When PdRhCo₃ (Cmcm, No. 63) is calculated with DFT-r2SCAN, the resistivity times mean free path along worst axis is 15.1 ×10⁻¹⁶ Ω m² and the spin polarisation of current is 56 %.